Within r2SCAN+U+rVV10, CuRb<sub>2</sub>CsCl<sub>5</sub> (I422) is found to have a closest Cu–Cl contact distance of 2.24 angstrom, a closest Rb–Cl contact distance of 3.25 angstrom and a closest Cs–Cl contact distance of 3.45 angstrom.
Within DFT-r2SCAN, CuMgLaSi<sub>2</sub> (I-4m2) is found to have a magnitude of the Mg quadrupole coupling constant of 4.02 MHz, a maximum magnesium nuclear quadrupole resonance (NQR) frequency of 1.21 MHz, a principal EFG component V<sub>zz</sub> at the Cu site of -0.73 ×10²¹ V/m², an EFG asymmetry parameter η at the Cu site of 0.00, a magnitude of the Cu quadrupole coupling constant of 3.87 MHz and a maximum copper nuclear quadrupole resonance (NQR) frequency of 1.94 MHz.
Sr substituting for Ca in Ca2LaIn9 (P4/mmm) (1 in 4) was studied in DFT-PBEsol, where its ΔE<sub>sub</sub> equals 0.14 eV.
Ni2BiSbAs2 (P21) (on the lattice of Pt2BiSbAs2) was studied in PBEsol+DMFT, where its largest long-lived d-shell local moment in the paramagnetic state equals 0.046 μB, its max. d-shell μ<sub>inst</sub> equals 1.029 μB and its quasiparticle mass enhancement 1/Z equals 1.140.